Calculated properties

compound; symmetry; method; result
hexagonal GdBrF; No. 186; r²SCAN+rVV10; "rigidity modulus 25 GPa; Young's modulus 64 GPa"
KHC2O4; P21/c; r²SCAN+rVV10; "rigidity modulus 11.8 GPa; Young's modulus 30.8 GPa; Poisson's ratio 0.31; crystallographic density D_x 2.21 g/cm^3; bulk modulus under hydrostatic loading 20.1 GPa; universal anisotropy index A^U 7.0"
C12H8CdN8S2; P-1; r²SCAN+rVV10; "rigidity modulus 9.5 GPa; Young's modulus 24.0 GPa; Poisson's ratio 0.27; crystallographic density D_x 2.05 g/cm^3; bulk modulus under hydrostatic loading 13.9 GPa; universal anisotropy index A^U 5.4"
monoclinic C2H6N4S2; No. 15; r²SCAN+rVV10; "rigidity modulus 5 GPa; Young's modulus 15 GPa"
trigonal TiSeS; No. 164; r²SCAN+rVV10; "rigidity modulus 26 GPa; Young's modulus 63 GPa"
tetragonal CaNiRuB2; No. 119; r²SCAN; "rigidity modulus 72 GPa; Young's modulus 173 GPa"
tetragonal Sc4SnSe3; No. 139; r²SCAN; "rigidity modulus 49.0 GPa; Young's modulus 122 GPa; Poisson's ratio 0.24; crystallographic density D_x 5.11 g/cm^3; bulk modulus under hydrostatic loading 79.4 GPa; universal anisotropy index A^U 0.84"
hexagonal Ta4C3P; No. 194; r²SCAN+rVV10; "rigidity modulus 198 GPa; Young's modulus 486 GPa"
MgRh2IrO6; R3; r²SCAN; "rigidity modulus 90.2 GPa; Young's modulus 238 GPa; Poisson's ratio 0.32; crystallographic density D_x 8.17 g/cm^3; bulk modulus under hydrostatic loading 217 GPa; universal anisotropy index A^U 0.70"
tetragonal V2MoRh3; No. 123; r²SCAN; "rigidity modulus 117 GPa; Young's modulus 305 GPa; Poisson's ratio 0.31; crystallographic density D_x 10.2 g/cm^3; bulk modulus under hydrostatic loading 266 GPa; universal anisotropy index A^U 0.88"
Sc10Mg2Co7B16; P6/mmm; r²SCAN; "rigidity modulus 76 GPa; Young's modulus 196 GPa"
trigonal Sr3Mn2Cu2Sb4; No. 164; r²SCAN+rVV10; "rigidity modulus 33.9 GPa; Young's modulus 83.4 GPa; Poisson's ratio 0.23; crystallographic density D_x 5.61 g/cm^3; bulk modulus under hydrostatic loading 50.8 GPa; universal anisotropy index A^U 0.17"
LiZnF3; R3c; r²SCAN; "rigidity modulus 38 GPa; Young's modulus 99 GPa"
tetragonal BaSrCu2S2F2; No. 99; r²SCAN; "rigidity modulus 33.3 GPa; Young's modulus 86.2 GPa; Poisson's ratio 0.29; crystallographic density D_x 5.28 g/cm^3; bulk modulus under hydrostatic loading 70.0 GPa; universal anisotropy index A^U 0.40"
monoclinic SnAsTe3; No. 11; r²SCAN+rVV10; "rigidity modulus 11.7 GPa; Young's modulus 31.1 GPa; Poisson's ratio 0.32; crystallographic density D_x 6.14 g/cm^3; bulk modulus under hydrostatic loading 27.9 GPa; universal anisotropy index A^U 2.8"
trigonal PtSeS; No. 156; r²SCAN+rVV10; "rigidity modulus 33.5 GPa; Young's modulus 81.8 GPa; Poisson's ratio 0.22; crystallographic density D_x 8.55 g/cm^3; bulk modulus under hydrostatic loading 25.0 GPa; universal anisotropy index A^U 6.4"
tetragonal BaLaTi2O6; No. 123; r²SCAN+U; "rigidity modulus 96.7 GPa; Young's modulus 247 GPa; Poisson's ratio 0.28; crystallographic density D_x 6.20 g/cm^3; bulk modulus under hydrostatic loading 184 GPa; universal anisotropy index A^U 0.01"
trigonal FeInIrO6; No. 163; r²SCAN+U; "rigidity modulus 77.5 GPa; Young's modulus 203 GPa; Poisson's ratio 0.31; crystallographic density D_x 7.57 g/cm^3; bulk modulus under hydrostatic loading 172 GPa; universal anisotropy index A^U 0.48"
hexagonal Ta2CAs; No. 194; r²SCAN; "rigidity modulus 138 GPa; Young's modulus 346 GPa; Poisson's ratio 0.25; crystallographic density D_x 13.1 g/cm^3; bulk modulus under hydrostatic loading 231 GPa; universal anisotropy index A^U 0.29"
monoclinic PdPtSi2; No. 11; r²SCAN; "rigidity modulus 76 GPa; Young's modulus 199 GPa"
monoclinic As2Te2O9; No. 9; r²SCAN; "rigidity modulus 32.4 GPa; Young's modulus 80.5 GPa; Poisson's ratio 0.24; crystallographic density D_x 4.87 g/cm^3; bulk modulus under hydrostatic loading 48.9 GPa; universal anisotropy index A^U 0.63"
trigonal Ti4Co2Pt3; No. 164; r²SCAN; "rigidity modulus 55.6 GPa; Young's modulus 151 GPa; Poisson's ratio 0.36; crystallographic density D_x 11.1 g/cm^3; bulk modulus under hydrostatic loading 182 GPa; universal anisotropy index A^U 2.2"
CdSnSb2; I-42d; r²SCAN; "rigidity modulus 20 GPa; Young's modulus 52 GPa"
clinopyroxene MgGeO3; No. 15; r²SCAN; "rigidity modulus 74 GPa; Young's modulus 186 GPa"
rhombohedral AuSn2Se; No. 166; r²SCAN+rVV10; "rigidity modulus 22.6 GPa; Young's modulus 61.1 GPa; Poisson's ratio 0.35; crystallographic density D_x 8.94 g/cm^3; bulk modulus under hydrostatic loading 66.2 GPa; universal anisotropy index A^U 2.8"
tetragonal UWO6; No. 75; r²SCAN+U; "rigidity modulus 62 GPa; Young's modulus 139 GPa"
monoclinic NiIrTe4; No. 10; r²SCAN+rVV10; "rigidity modulus 29.6 GPa; Young's modulus 75.7 GPa; Poisson's ratio 0.28; crystallographic density D_x 8.91 g/cm^3; bulk modulus under hydrostatic loading 50.7 GPa; universal anisotropy index A^U 1.4"
CrNb2Se6; P-1; r²SCAN+rVV10; "rigidity modulus 19.2 GPa; Young's modulus 48.4 GPa; Poisson's ratio 0.26; crystallographic density D_x 5.78 g/cm^3; bulk modulus under hydrostatic loading 30.4 GPa; universal anisotropy index A^U 4.6"
hexagonal Zr3Ir2PdAl3; No. 189; r²SCAN; "rigidity modulus 63.1 GPa; Young's modulus 168 GPa; Poisson's ratio 0.33; crystallographic density D_x 8.96 g/cm^3; bulk modulus under hydrostatic loading 166 GPa; universal anisotropy index A^U 2.0"
trigonal Li2IrF6; No. 162; r²SCAN; "rigidity modulus 37 GPa; Young's modulus 95 GPa"
monoclinic Mg3HfTi2N6; No. 12; r²SCAN; "rigidity modulus 158 GPa; Young's modulus 379 GPa; Poisson's ratio 0.20; crystallographic density D_x 5.81 g/cm^3; bulk modulus under hydrostatic loading 208 GPa; universal anisotropy index A^U 0.35"
TaRhPd; Cmcm; r²SCAN; "rigidity modulus 60.4 GPa; Young's modulus 167 GPa; Poisson's ratio 0.38; crystallographic density D_x 14 g/cm^3; bulk modulus under hydrostatic loading 240 GPa; universal anisotropy index A^U 5.0"